Computed values

We ran DFT (r2SCAN) on KVF6 (potassium hexafluorovanadate(V)) in R-3m and found that its cell volume (hexagonal axes) is 340.8 Å³ and its number of atoms in the cell is 24. We ran DFT (r2SCAN) on HgZn(SeCN)4 in I-4 and found that its cell volume is 622.7 Å³ and its number of atoms in the cell is 28. We ran DFT (r2SCAN) on Li3AgCr2O8 in P-1 and found that its cell volume is 166.9 Å³ and its number of formula units Z is 1. When In2PBi in R3m is calculated with LAK, the cell volume (hexagonal axes, Z = 3) is 404.5 Å³.